DFT results

Ba2SrMoO6 [Fm-3m] was studied in r2SCAN meta-GGA, where its cell volume V equals 637.7 Å³, its number of formula units Z equals 4 and its volume per atom equals 15.94 Å³.
FeGaGe [P4/nmm, #129] was studied in vdW-DF3-opt1, where its cell volume V equals 84.46 Å³ and its number of atoms in the cell equals 6.
InGa2P3 [P3m1, #156] was studied in PET-MAD-S 1.6 (machine-learned potential), where its cell volume V (Z = 1) equals 132.2 Å³.
Within DFT-LDA, BaSrCdB2O6 [Cm, #8] is found to have a cell volume V (22 atoms) of 272.7 Å³ and a volume per atom of 12.39 Å³.
Cd2ZnS3 [Imm2, #44] was studied in PET-OMAD-S (machine-learned potential), where its cell volume V (Z = 2) equals 273.0 Å³.
Within HSE06+D3(BJ), TaReS2Se2 [P3m1, #156] is found to have a cell volume V (Z = 1) of 110.1 Å³.
Cu2ZrAs2 [P-3m1, #164] was studied in r2SCAN meta-GGA, where its cell volume V equals 85.72 Å³ and its number of formula units Z equals 1.
GdPd3 [Pm-3m] was studied in DFT (PBEsol), where its cell volume V (4 atoms) equals 67.60 Å³ and its volume per atom equals 16.90 Å³.
Within r2SCAN meta-GGA, Mg3TiPd4SbTe3 [P-43m, #215] is found to have a cell volume V (12 atoms) of 253.7 Å³.
TiCrRu6 [P4/mmm, #123] was studied in DFT (PBEsol), where its cell volume V equals 107.1 Å³ and its number of atoms in the cell equals 8.
Within r²SCAN+D4, Sc2SeS2 [C2/m, #12] is found to have a cell volume V of 439.4 Å³ and a number of atoms in the cell of 20.
CdB6O10 [C2, #5] was studied in HSE06 hybrid DFT, where its cell volume V (Z = 2) equals 363.1 Å³ and its volume per atom equals 10.68 Å³.
HfZr2TiO8 [I-42m, #121] was studied in DFT (PBE), where its cell volume V equals 269.5 Å³ and its number of formula units Z equals 2.
BaMg2Au3 [Cmcm, #63] was studied in r2SCAN meta-GGA, where its cell volume V (Z = 4) equals 577.0 Å³.
Th4OsRhTe2 [P2/m, #10] was studied in r²SCAN+rVV10, where its cell volume V equals 231.1 Å³, its number of formula units Z equals 1 and its volume per atom equals 28.89 Å³.
Within DFT (PBEsol), monoclinic zirconia is found to have a cell volume V (12 atoms) of 139.5 Å³ and a volume per atom of 11.63 Å³.